orthorhombic BaAgAuTe2 [Cmme, #67] by r2SCAN+rVV10 → number of 5s electrons per tellurium atom in filled states 1.8, barycentre of the filled part of the Te 5s band referenced to the valence band edge E_v -11.21 eV, number of 5p electrons per tellurium atom in filled states 5.0, barycentre of the filled part of the Te 5p band referenced to the valence band edge E_v -2.59 eV
Cu2Ge [P4/nmm], (100) surface, 9.2 Å film by rMS-RPBEl (remark: doubtful: it includes the strain energy of another functional's geometry) → surface formation energy 1.2 J/m^2
orthorhombic Ba3MgGeN4 [Pnna, #52], T/K = 600 by r2SCAN → lattice heat conductivity 1.3 W m⁻¹ K⁻¹, isotopically pure lattice thermal conductivity 1.4 W m⁻¹ K⁻¹, lattice thermal conductivity at a crystallite size of 100 nm 1.2 W m⁻¹ K⁻¹, thermal diffusivity α (lattice only) 0.63 mm²/s, constant-volume heat capacity 2.13 MJ/(m³ K), heat-capacity-weighted anharmonic linewidth (% of frequency) 5.0
amorphous Hf51Si33Mg16 oxide by r2SCAN with HSE06's shift (remark: a learned potential made the glass) → calculated Tauc gap 5.870 eV, refractive index (633 nm) 1.846
cubic Sr6TiO8 [Fm-3m, #225], excess electron self-trapped as a small polaron by r2SCAN → self-trapping energy 0.81 eV, level depth from the CBM (E_CBM − E) 1.99 eV, structural distortion energy ΔE_dist 1.18 eV
tetragonal Ag2Au8Ge [P4/mmm, #123] by r2SCAN → elastic stiffness constant C11 147 GPa, elastic stiffness constant C12 116 GPa, elastic stiffness constant C13 117 GPa, elastic stiffness constant C33 139 GPa, elastic stiffness constant C44 34.1 GPa, elastic stiffness constant C66 22.0 GPa
orthorhombic BaAl2Se4 [Cccm, #66], gap: HSE06, wavelength: 589, thickness: 500 by r2SCAN with independent particles and HSE06's gap, at 589 nm → refractive index at 589 nm (for photon energies below the direct gap) 2.28, refractive-index anisotropy Δn at 589 nm (when below the direct energy gap) 0.080
triclinic C26H28N4O10 [P-1, #2] by r2SCAN+rVV10 → distance between the nearest hydrogen and oxygen atoms 1.02 Å, distance between the nearest carbon and hydrogen atoms 1.08 Å, distance between the nearest carbon and oxygen atoms 1.22 Å, distance between the nearest carbon and nitrogen atoms 1.33 Å, d_NN(C–C) 1.38 Å
hexagonal CsHoS2 [P63/mmc, #194] by r2SCAN+rVV10 → S quadrupolar coupling constant C_Q (absolute value) 0.395 MHz, highest nuclear quadrupole resonance frequency of sulfur 0.197 MHz
Co2Pt2Ni [Imm2], -2.25% biaxial strain in the (001) plane by PBEsol+DMFT → highest long-lived on-site d-electron moment in the paramagnetic (PM) phase 1.108 Bohr magnetons, largest unscreened (instantaneous) d-shell local moment 1.724 Bohr magnetons, quasiparticle mass renormalisation 2.436
monoclinic Ca2Nb2O7 [P21, #4], T/K = 300 by r2SCAN → phonon thermal conductivity in the a direction inside one 100 nm grain 2.7 W m⁻¹ K⁻¹, lattice thermal conductivity along the b axis within a single 100 nm grain 2.0 W m⁻¹ K⁻¹, κ_L along c in a single 100 nm grain 1.3 W m⁻¹ K⁻¹
triclinic C2ClNO [P-1, #2], under 1.5 GPa by HSE06+BSE → binding energy of the first direct exciton 3.515 eV, first bright exciton energy E_X 3.676 eV